Simulation summary

Calculations on a (10-10)-oriented hexagonal ReB2 surface (ReB2 termination above ReB2) with DFT-r2SCAN yield an electron work function of 4.74 eV.